Q: What does HSE06 hybrid DFT give for BiLaO2Se (I41/amd)?
A: The calculated band gap is 2.71 eV.

Q: What does GGA-PBEsol give for Cd5NiO6 (P31m)?
A: The density is 6.539 g/cm³, the mean distance to the nearest neighbour is 2.060 Å, the lattice constant a is 6.138 Å, the lattice constant c is 5.578 Å and the mean distance from the Ni site to its 4 nearest neighbours is 1.902 Å.

Q: What does r2SCAN, with independent particles give for Ge2Li6Zn (C2/m)?
A: The film's extinction coefficient k at 248 nm is 2.34 and the film's refractive index n at 248 nm is 1.27.

Q: What does r2SCAN meta-GGA give for HfO6SnSr2 (C2/m) (on the lattice of Sr2TiSnO6)?
A: The lowest optical phonon at the zone centre (negative if imaginary) is 82.00 cm⁻¹, the mean electronic relative permittivity is 3.903 and the long-wavelength refractive index (mean over directions) is 1.976.

Task: estimate the r2SCAN meta-GGA result for the (11-20) surface of HfTeH2 (R3m) (10.6 Å film).
Answer: surface ionization energy 4.99 eV

Task: estimate the r2SCAN meta-GGA result for a (111) slab of Cl2F2PbRa (P4mm).
Answer: surface energy 0.32 J/m²

Task: estimate the r2SCAN meta-GGA result for HO3PTl (P21/c).
Answer: shear modulus 10.7 GPa, Young's modulus 27.4 GPa, Poisson ratio 0.28, density 5.15 g/cm³, hydrostatic bulk modulus 19.5 GPa and universal anisotropy index 1.5

Q: What does optB86b-vdW give for Ba2Na4Pb2Te3 (R-3m)?
A: The volume is 35.1 Å³ per atom.